Calculated properties

GFN1-xTB (tight binding) run on orthorhombic HfTi₃O₈ (Cmmm), +1.5% biaxial strain in the (010) plane finished: hole effective mass (harmonic mean over directions) = 0.795 m_e, strain energy per atom = 4.741 meV/atom, mean in-plane normal stress in the tension-positive convention = 5.067 GPa
revPBE+D3(BJ) run on zinc-blende ZnTe, -3.6% biaxial strain in the (001) plane, other dimensions held finished: hole effective mass (harmonic mean over directions) = 0.211 m_e, strain energy per atom = 27.51 meV/atom, mean in-plane normal stress in the tension-positive convention = -4.818 GPa [experiment: unstrained ZnTe (zincblende, F-43m): hole mass = 0.68 m_e (300 K)]
DFT (PBEsol) run on orthorhombic SiGe (Pmma) (remark: doubtful: the gap is so narrow that the bands may be inverted) finished: hole effective mass (harmonic mean over directions) = 0.138 m_e
AM05 run on zinc-blende aluminium arsenide, -3.6% uniaxial strain along [110] finished: hole effective mass (harmonic mean over directions) = 0.234 m_e, strain energy per atom = 10.49 meV/atom, uniaxial stress (tension positive) = -4.102 GPa
DFT (PBEsol) run on rock-salt strontium monoselenide (Fm3̄m), -1.6% uniaxial strain along [110] finished: hole effective mass (harmonic mean over directions) = 0.401 m_e, isotropic shear modulus μ (Hill approximation) = 29.66 GPa, VRH-averaged elastic modulus E = 73.50 GPa, strain energy per atom = 1.573 meV/atom, uniaxial stress (tension positive) = -1.023 GPa
GFN1-xTB (tight binding) run on cubic boron monophosphide, -4.5% biaxial strain in the (111) plane finished: hole effective mass (harmonic mean over directions) = 0.259 m_e, strain energy per atom = 69.46 meV/atom, mean in-plane normal stress in the tension-positive convention = -22.39 GPa
PBE+D3 run on zinc-blende ZnS (F4̄3m), +1% uniaxial strain along [110] finished: hole effective mass (harmonic mean over directions) = 0.381 m_e, strain energy per atom = 0.426 meV/atom, uniaxial stress (tension positive) = 0.780 GPa [experiment: unstrained ZnS (zincblende, F-43m): hole mass = 0.59 m_e (300 K)]
DFT (PBE) run on Na2ZrMoO6 (R3) (remark: doubtful) finished: hole effective mass (harmonic mean over directions) = 3.465 m_e
SCAN run on hexagonal Pb₄SSe₃ (P6̄m2) finished: hole effective mass (harmonic mean over directions) = 0.259 m_e
GFN1-xTB (tight binding) run on C (Fd-3m), +0.8% uniaxial strain along [001] finished: hole effective mass (harmonic mean over directions) = 0.425 m_e, strain energy per atom = 1.066 meV/atom, uniaxial stress (tension positive) = 7.690 GPa [experiment: C (diamond, Fd-3m): hole mass = 1.1 m_e (single crystal, effective mass from Hall data, natural p-type, Hall measurements)]
GLLB-SC run on monoclinic Ca₂MgC₃N₆ (C2/m) finished: hole effective mass (harmonic mean over directions) = 1.075 m_e
DFT (PBEsol) run on sphalerite-type cadmium(II) telluride, +1.5% biaxial strain in the (001) plane finished: hole effective mass (harmonic mean over directions) = 0.125 m_e, strain energy per atom = 1.718 meV/atom, mean in-plane normal stress in the tension-positive convention = 0.581 GPa [experiment: unstrained CdTe (zincblende, F-43m): hole mass = 0.66 m_e]
PBEsol+D3(BJ) run on tetragonal Ga₃AlP₄ (I4̄2m) finished: hole effective mass (harmonic mean over directions) = 0.248 m_e
DFT (r2SCAN) run on orthorhombic Mg₂Zn₂STe₃ (Pmm2) finished: hole effective mass (harmonic mean over directions) = 0.504 m_e
DFT (LDA) run on rhombohedral ScAlN₂ (R3m), +0.8% uniaxial strain along [1-100] (remark: doubtful) finished: hole effective mass (harmonic mean over directions) = 2.165 m_e
DFT (r2SCAN) run on Pb2SnZrO6 (P4/mmm) (remark: doubtful) finished: hole effective mass (harmonic mean over directions) = 1.638 m_e